PBEsol+DMFT gives TiTaCo₄Pt₂ [Pmm2, #25] a Sommerfeld coefficient γ of 28.992 mJ/(mol K²). r2SCAN gives Ca₃Cu₄Ga₂ [C2/m, #12] an E above hull of 63 meV/atom, a cohesive energy Ec of 3.30 eV atom⁻¹, a D(EF) of 0.53 per eV per atom, a γ_bare of 11.16 mJ/(mol K²) and a mass per unit volume of 4.82 g/cm^3. r2SCAN gives Ti₂VGe [P4/mmm, #123] an E above hull of 117 meV/atom, a cohesive energy Ec of 4.87 eV atom⁻¹, a D(EF) of 0.59 per eV per atom, a γ_bare of 5.60 mJ/(mol K²) and a mass per unit volume of 5.87 g/cm^3. r2SCAN gives Ca₄CuGa [I422, #97] an E above hull of 87 meV/atom, a cohesive energy Ec of 2.68 eV atom⁻¹, a D(EF) of 0.83 per eV per atom, a γ_bare of 11.76 mJ/(mol K²) and a mass per unit volume of 2.73 g/cm^3.